Crystal  Space group  Method  Remark  Result  measured
AsH$_2$LiO$_4$  Pna2$_1$  r2SCAN  -  effective mass of holes in the c direction 8.6 m_e; effective hole mass parallel to a 26 m_e; effective hole mass parallel to b 39 m_e  -
Nb2NiSe2S4  C2/m  r²SCAN + spin-orbit coupling  The undoped crystal's own electrons and holes change the coefficient by 10 μV/K or more up to 10²¹ per cm³ at 300 K, up to 10²¹ at 600 K and up to 10²¹ at 900 K, and the second set's often at heavier doping and lower temperature too. Those values, of which some even have their sign reversed, hang on the overlap, and on giving electrons and holes the same relaxation time. r2SCAN can close a real gap. HSE06 gives these bands no gap  intrinsic electrical conductivity in the most conductive direction divided by the relaxation time at room temperature 250 ×10¹⁸ per Ω m s; intrinsic electrical conductivity in the most conductive direction divided by the relaxation time at 600 K 240 ×10¹⁸ per Ω m s; intrinsic electrical conductivity in the most conductive direction divided by the relaxation time at 900 K 230 ×10¹⁸ per Ω m s; undoped electrical conductivity over relaxation time along the second principal axis at room temperature 33 ×10¹⁸ per Ω m s; undoped electrical conductivity over relaxation time along the second principal axis at 600 K 32 ×10¹⁸ per Ω m s; undoped electrical conductivity over relaxation time along the second principal axis at 900 K 32 ×10¹⁸ per Ω m s  -
Cu$_2$Pd$_5$Zn$_2$  Cm  r2SCAN  -  CIELAB lightness 82; redness (a*) 0.00; yellowness (b*) 5; CIELAB chroma C* 5  -
AgMn$_2$Se$_4$Sn  I$\bar{4}$2m  MACE-MPA-0 (machine-learned potential)  -  V/N 27.9 Å³/atom  -
TaSn3S5Se3  Pm  PBEsol  -  computed bandgap 0.00 eV  -
CuMoO$_4$-III  -  r2SCAN  -  Cu-site V$_{zz}$ -14.3 ×10²¹ V/m²; EFG asymmetry (Cu) 0.05; magnitude of the Cu quadrupole coupling constant 76.2 MHz; highest nuclear quadrupole resonance frequency of copper 38.1 MHz; Mo-site V$_{zz}$ 11.3 ×10²¹ V/m²; EFG asymmetry (Mo) 0.30  -
Mg$_2$Pb  Fm$\bar{3}$m  r2SCAN  -  shear modulus G 32.9 GPa; elastic modulus 78.3 GPa; Poisson's ratio ν 0.19; ρ 5.33 g/cm^3; incompressibility K 42.1 GPa; A^U 0.08  shear modulus = 28.4 GPa (Voigt average from measured stiffnesses), Young's modulus = 68.2 GPa, Poisson's ratio = 0.21, density = 5.1 g/cm³ (antifluorite), bulk modulus = 38.6 GPa
ClCoO$_6$Se$_2$Sm  P$\bar{1}$  r²SCAN+U shifted to the HSE06 gap  -  static refractive index n(0) 1.87; electronic contribution to the dielectric constant 3.50; n at 589 nm 1.90; Δn (long-wavelength limit) 0.051; Δn at 589 nm 0.055; Abbe number V$_d$ 39  -